LiLu2Ir (space group Fm-3m, cubic) by DFT-r2SCAN → states at Fermi level with spin-orbit coupling 0.44 per eV per atom, cohesive energy with spin-orbit coupling 4.77 eV/atom
Ca2Ir3GaGe4 (space group P-4m2) by DFT-r2SCAN → states at Fermi level with spin-orbit coupling 0.49 per eV per atom
SrMgAu2Ga (space group I-4m2, tetragonal) by DFT-r2SCAN → states at Fermi level with spin-orbit coupling 0.49 per eV per atom
ScRhAuZn (space group F-43m) by DFT-r2SCAN → states at Fermi level with spin-orbit coupling 0.57 per eV per atom
Ca2Au3Sn5 (space group Cmc21) by DFT-r2SCAN → states at Fermi level with spin-orbit coupling 0.34 per eV per atom
HfFeSi2 (space group Immm, orthorhombic) by DFT-r2SCAN → states at Fermi level with spin-orbit coupling 0.41 per eV per atom, cohesive energy with spin-orbit coupling 5.56 eV/atom
PuMn2 (space group R-3m, rhombohedral) by DFT-r2SCAN → states at Fermi level with spin-orbit coupling 0.64 per eV per atom
Pd2Bi (space group I4/mmm, tetragonal) by DFT-r2SCAN → states at Fermi level with spin-orbit coupling 0.41 per eV per atom
CuNiTe3 (space group Cmc21, orthorhombic) by DFT-r2SCAN → states at Fermi level with spin-orbit coupling 0.48 per eV per atom
TaV2Ga2 (space group C2/m, monoclinic) by DFT-r2SCAN → states at Fermi level with spin-orbit coupling 0.50 per eV per atom
Pt2AuZn (space group R-3m) by DFT-r2SCAN → states at Fermi level with spin-orbit coupling 0.45 per eV per atom
Y6Fe2Sb (space group Immm, orthorhombic) by DFT-r2SCAN → states at Fermi level with spin-orbit coupling 0.61 per eV per atom
TaH (space group Cccm) by DFT-r2SCAN → states at Fermi level with spin-orbit coupling 0.21 per eV per atom, cohesive energy with spin-orbit coupling 5.14 eV/atom
Pd2Pt8Sb (space group C2/m, monoclinic) by DFT-r2SCAN → states at Fermi level with spin-orbit coupling 1.10 per eV per atom
Mn2Pd5Pt2 (space group P-1, triclinic) by DFT-r2SCAN → states at Fermi level with spin-orbit coupling 0.82 per eV per atom
Gd2Re2Si2B (space group C2/m) by DFT-r2SCAN → states at Fermi level with spin-orbit coupling 0.49 per eV per atom
LaMnIrGe2 (space group I-4m2, tetragonal) by DFT-r2SCAN → states at Fermi level with spin-orbit coupling 0.42 per eV per atom
RbAgHgBr5 (space group C2/c, monoclinic) by r2SCAN+rVV10 → states at Fermi level with spin-orbit coupling 0.25 per eV per atom
Ta3VCr8 (space group P3m1, trigonal) by DFT-r2SCAN → states at Fermi level with spin-orbit coupling 0.86 per eV per atom, cohesive energy with spin-orbit coupling 4.47 eV/atom
Mn5Te8 (space group P-3m1, trigonal) by r2SCAN+rVV10 → states at Fermi level with spin-orbit coupling 0.37 per eV per atom
BiPdPtO6 (space group P-31c, trigonal) by DFT-r2SCAN → states at Fermi level with spin-orbit coupling 0.27 per eV per atom
YSc2MgPt2 (space group P-3m1, trigonal) by DFT-r2SCAN → states at Fermi level with spin-orbit coupling 0.68 per eV per atom, cohesive energy with spin-orbit coupling 4.98 eV/atom
BaPdPt2Ga4 (space group R-3m, rhombohedral) by DFT-r2SCAN → states at Fermi level with spin-orbit coupling 0.27 per eV per atom
Sr2Pd3Sn2 (space group C2/m, monoclinic) by DFT-r2SCAN → states at Fermi level with spin-orbit coupling 0.30 per eV per atom
Sc3ZrPt12 (space group P4/mmm, tetragonal) by DFT-r2SCAN → states at Fermi level with spin-orbit coupling 0.62 per eV per atom, cohesive energy with spin-orbit coupling 6.05 eV/atom
Hf4CuSi3 (space group Pmm2, orthorhombic) by DFT-r2SCAN → states at Fermi level with spin-orbit coupling 0.48 per eV per atom, cohesive energy with spin-orbit coupling 5.96 eV/atom
fluorite-type AuGa2 by DFT-r2SCAN → states at Fermi level with spin-orbit coupling 0.28 per eV per atom
MnP-type WP (space group Pnma) by DFT-r2SCAN → states at Fermi level with spin-orbit coupling 0.38 per eV per atom, cohesive energy with spin-orbit coupling 5.86 eV/atom
Ag2MnAuCl6 (space group P1, triclinic) by r2SCAN+U+rVV10 → states at Fermi level with spin-orbit coupling 0.16 per eV per atom
Ba4Pd2Bi5 (space group P2/m, monoclinic) by r2SCAN+rVV10 → states at Fermi level with spin-orbit coupling 0.43 per eV per atom
La4SnAs2S (space group P2/m) by r2SCAN+rVV10 → states at Fermi level with spin-orbit coupling 0.19 per eV per atom
Sc4TaFe19P12 (space group Pm, monoclinic) by DFT-r2SCAN → states at Fermi level with spin-orbit coupling 0.41 per eV per atom, cohesive energy with spin-orbit coupling 4.85 eV/atom